Computed values

Q: What does DFT (r2SCAN) give for Hf4ZnC2Bi [P-6m2]?
A: The states at the Fermi level is 0.44 per eV per atom.

Task: estimate the DFT (r2SCAN) result for ScMgGa3 [Cmcm].
Answer: states at the Fermi level 0.26 per eV per atom

Q: What does DFT (r2SCAN) give for Pd21Sn2P6 [Fm-3m]?
A: The states at the Fermi level is 0.21 per eV per atom.

Q: What does r²SCAN+rVV10 give for BaCaNi [P21/m]?
A: The states at the Fermi level is 0.57 per eV per atom.

Q: What does DFT (r2SCAN) give for TaNiIrZn [F-43m]?
A: The states at the Fermi level is 0.073 per eV per atom.

Task: estimate the DFT (r2SCAN) result for Sc2PtZn [P4/mmm].
Answer: states at the Fermi level 0.59 per eV per atom

Q: What does DFT (r2SCAN) give for NiGeSe [P21/c]?
A: The states at the Fermi level is 0.13 per eV per atom.

Task: estimate the r²SCAN+rVV10 result for Y5Ir2Te2 [Cmce].
Answer: states at the Fermi level 0.46 per eV per atom

Task: estimate the DFT (r2SCAN) result for La3RuGa [Pnma].
Answer: states at the Fermi level 0.62 per eV per atom

Q: What does DFT (r2SCAN) give for BaMg4AgZn2 [R-3m]?
A: The states at the Fermi level is 0.43 per eV per atom.

Task: estimate the DFT (r2SCAN) result for Mg14AlSi [Amm2].
Answer: states at the Fermi level 0.37 per eV per atom

Q: What does DFT (r2SCAN) give for Y2NiIr3 [R-3m]?
A: The states at the Fermi level is 0.65 per eV per atom.